Computed values

compound	symmetry	case	method	remark	result
glassy aluminum-oxygen (40 at.% Al and 60 at.% O)	-	electrons trapped by the film itself, avg. over sites	HSE06 hybrid DFT	this method failed its lab check; a learned potential made the glass	transition level above valence band (-1/-2) 4.94 eV; transition level below conduction band (-1/-2) 0.52 eV; transition level above valence band (0/-2) 5.35 eV; transition level below conduction band (0/-2) 0.11 eV
triclinic NaP15	P-1, #2	phosphorus vacancy defect, Wyckoff site 2i, x = 0.11, y = 0.91, z = 0.35	HSE06 hybrid DFT	further charges may be stable	transition level above valence band (+1/0) 1.46 eV; transition level below conduction band (+1/0) 0.58 eV; transition level above valence band (0/-1) 1.55 eV; transition level below conduction band (0/-1) 0.49 eV
Cu2InAlSe4	I-42m	F on Se's site	HSE06 hybrid DFT	-	transition level above valence band (+1/0) 0.90 eV; transition level below conduction band (+1/0) 0.28 eV; transition level above valence band (0/-1) 0.91 eV; transition level below conduction band (0/-1) 0.27 eV
Ge7Si9	Pm	Ga on Ge's site, site 1a at 0.63 0 0.63	DD-RSH-CAM	-	transition level above valence band (0/-1) 0.02 eV; transition level below conduction band (0/-1) 0.90 eV
monoclinic Ho2Si4CN6	P21/c, #14	holmium vacancy defect, Wyckoff position 4e at (0.17, 0.07, 0.91)	HSE06 hybrid DFT	4f levels left out	transition level above valence band (+2/+1) 0.54 eV; transition level below conduction band (+2/+1) 3.88 eV; transition level above valence band (+1/-2) 0.71 eV; transition level below conduction band (+1/-2) 3.71 eV; transition level above valence band (-2/-3) 1.57 eV; transition level below conduction band (-2/-3) 2.86 eV
RbNa2BO3	Pmmn	Cr on Na's site	HSE06 hybrid DFT	-	transition level above valence band (+2/+1) 1.30 eV; transition level below conduction band (+2/+1) 3.55 eV; transition level above valence band (+1/0) 3.94 eV; transition level below conduction band (+1/0) 0.92 eV
Y3ONS2	C2/m	C on N's site	r2SCAN with HSE06 band edges	-	transition level above valence band (0/-1) 1.86 eV; transition level below conduction band (0/-1) 1.38 eV
tetragonal strontium molybdate	-	carbon atom occupying an oxygen lattice site	r2SCAN with HSE06 band edges	further charges may be stable	transition level above valence band (+4/+3) 2.01 eV; transition level below conduction band (+4/+3) 3.23 eV; transition level above valence band (+3/+2) 2.24 eV; transition level below conduction band (+3/+2) 3.01 eV; transition level above valence band (+2/+1) 2.93 eV; transition level below conduction band (+2/+1) 2.31 eV
nowackiite (Zn3Cu6As4S12)	-	aluminum atom occupying a zinc lattice site	r2SCAN with HSE06 band edges	further charges may be stable	transition level above valence band (+1/-1) 0.92 eV; transition level below conduction band (+1/-1) 0.72 eV
α-quartz silica	-	gallium atom occupying a silicon lattice site next to a zirconium atom occupying a silicon lattice site	HSE06 hybrid DFT	-	transition level above valence band (0/-1) 1.66 eV; transition level below conduction band (0/-1) 6.13 eV
trigonal Ge3TeSe2	P3m1, #156	gallium atom occupying a germanium lattice site, on the 1c lattice site with fractional coordinates 2/3, 1/3, 0.68	DD-RSH-CAM	-	transition level above valence band (0/-1) 0.00 eV; transition level below conduction band (0/-1) 0.55 eV
Mg2SnSiP4	I-4	As on Si's site	HSE06 hybrid DFT	-	transition level above valence band (+1/0) 1.70 eV; transition level below conduction band (+1/0) 0.64 eV; transition level above valence band (0/-1) 2.08 eV; transition level below conduction band (0/-1) 0.26 eV
kyanite (Al2SiO5)	P-1, #2	aluminum vacancy defect, Wyckoff site 2i, x = 0.04, y = 0.32, z = 0.3	HSE06 hybrid DFT	-	transition level above valence band (-1/-2) 2.01 eV; transition level below conduction band (-1/-2) 5.71 eV; transition level above valence band (-2/-3) 2.78 eV; transition level below conduction band (-2/-3) 4.94 eV
monoclinic Sn2InBi3Se8	C2/m, #12	lead atom occupying a bismuth lattice site, Wyckoff site 4i, x = 0.35, y = 0, z = 0.14	HSE06 hybrid DFT	-	transition level above valence band (0/-1) 0.00 eV; transition level below conduction band (0/-1) 0.65 eV
rhombohedral Mg4TeSe3	R3m, #160	fluorine atom occupying a selenium lattice site, on the 3a site, fractional coordinates 0, 0, 0.81	HSE06 hybrid DFT	-	transition level above valence band (+1/0) 2.01 eV; transition level below conduction band (+1/0) 0.44 eV; transition level above valence band (0/-1) 2.11 eV; transition level below conduction band (0/-1) 0.35 eV
cubic Ga4SbAs3	P-43m, #215	antimony vacancy defect	DD-RSH-CAM	further charges may be stable	transition level above valence band (+1/-1) 0.55 eV; transition level below conduction band (+1/-1) 0.36 eV
orthorhombic CdMg2S3	Fdd2, #43	cadmium-on-sulfur antisite, at (0.0, 0.25, 0.37) on the 16b Wyckoff position	r2SCAN with HSE06 band edges	further charges may be stable	transition level above valence band (+2/+1) 2.31 eV; transition level below conduction band (+2/+1) 1.27 eV; transition level above valence band (+1/0) 2.63 eV; transition level below conduction band (+1/0) 0.94 eV
rhombohedral WLa6O12	R-3, #148	lanthanum-on-tungsten antisite	DD-RSH-CAM	-	transition level above valence band (-2/-3) 1.66 eV; transition level below conduction band (-2/-3) 4.02 eV
Sn(PF6)F	P1	S on F's site, site 1a at 0.03 0.95 0.43	HSE06 hybrid DFT	further charges may be stable	transition level above valence band (+3/+2) 1.22 eV; transition level below conduction band (+3/+2) 5.02 eV; transition level above valence band (+2/+1) 1.36 eV; transition level below conduction band (+2/+1) 4.89 eV; transition level above valence band (+1/0) 1.92 eV; transition level below conduction band (+1/0) 4.32 eV
tetragonal Pt2BaS3	P41212, #92	yttrium atom occupying a barium lattice site	HSE06 hybrid DFT	-	transition level above valence band (+1/0) 2.02 eV; transition level below conduction band (+1/0) 0.05 eV
monoclinic Pt3Mg2O8	C2/m, #12	interstitial magnesium	r2SCAN with HSE06 band edges	further charges may be stable	transition level above valence band (+2/+1) 1.38 eV; transition level below conduction band (+2/+1) 1.66 eV
monoclinic MgCu2SiTe3S	Cm, #8	copper vacancy defect	r2SCAN+rVV10 with HSE06 band edges	-	transition level above valence band (0/-1) 0.06 eV; transition level below conduction band (0/-1) 1.66 eV
thortveitite-type Sc2Ge2O7	C2/m	Al on Ge's site	HSE06 hybrid DFT	further charges may be stable; The perfect crystal gains by a distortion that a defect or a carrier set off in another calculation, so it is probably unstable at 0 K, and these numbers are for the undistorted form	transition level above valence band (+2/-1) 1.50 eV; transition level below conduction band (+2/-1) 4.84 eV
SrBi2Nb2O9	Cmc21	N on O's site, site 8b at 0.08 0.48 0.2	r2SCAN with HSE06 band edges	further charges may be stable	transition level above valence band (+3/-1) 1.36 eV; transition level below conduction band (+3/-1) 2.28 eV